{"compound": "CuInTe2 (110) with an AlSb (110) overlayer", "method": "r2SCAN+rVV10 with dielectric-dependent hybrid r2SCAN band edges", "valence offset (film less substrate) [eV]": -0.18}
{"compound": "a-Si0.6Sr0.23B0.09Y0.08O0.932N0.502", "method": "r2SCAN with HSE06's shift", "remark": "a learned potential made the glass", "calculated Tauc gap [eV]": 4.912, "refractive index at 633 nm": 1.767}
{"compound": "Zr2Ti2Co2In5", "space_group": "No. 10", "method": "r²SCAN", "quadrupole coupling size (Ti) [MHz]": 17.9, "highest NQR line (Ti) [MHz]": 3.64, "field gradient Vzz (Co) [×10²¹ V/m²]": 6.50, "field gradient's asymmetry (Co)": 0.33, "quadrupole coupling size (Co) [MHz]": 66.0, "highest NQR line (Co) [MHz]": 14.0}
{"compound": "PdInNiSn2", "space_group": "No. 156", "method": "SevenNet-0 (machine-learned potential)", "lowest optical phonon at the zone centre (negative if imaginary) [cm⁻¹]": 44.06}
{"compound": "K3BiSe3", "space_group": "No. 198", "method": "r2SCAN+rVV10", "isochoric specific heat at 298 K [J/(g K)]": 0.302}
{"compound": "Fe4Zn3", "space_group": "No. 139", "method": "BEEF-vdW", "density of states within about 0.2 eV of the Fermi level [states/eV per atom]": 0.780, "spin polarisation near the Fermi level [%]": -13.12, "largest spin moment on one atom [μB]": 2.211}
{"compound": "K3TcO4", "space_group": "Pmn21", "method": "r²SCAN", "field gradient Vzz (Tc) [×10²¹ V/m²]": 8.76, "field gradient's asymmetry (Tc)": 0.36, "quadrupole coupling size (Tc) [MHz]": 27.3, "highest NQR line (Tc) [MHz]": 4.51}
{"compound": "NdCo2Ge2", "space_group": "No. 139", "method": "r²SCAN", "largest spin moment within a sphere without 4f moments [μB]": 1.09}
{"compound": "GaTi8N4", "space_group": "I4/m", "method": "r²SCAN", "shear modulus [GPa]": 74.2, "Young's modulus [GPa]": 196, "Poisson ratio": 0.32, "density [g/cm³]": 5.20, "hydrostatic bulk modulus [GPa]": 181, "universal anisotropy index": 8.1}
{"compound": "HfTi3O8", "space_group": "No. 71", "system": "under uniaxial strain of -0.8% in the [100] direction", "method": "PBEsol", "remark": "doubtful", "mean electron effective mass [m_e]": 0.98}
{"compound": "Ag2CuO4", "space_group": "No. 14", "method": "r2SCANh", "formation energy [eV/atom]": -0.17}
{"compound": "Ba2MgPt4Sn3", "space_group": "No. 115", "method": "r²SCAN", "quadrupole coupling size (Mg) [MHz]": 6.04, "highest NQR line (Mg) [MHz]": 1.81}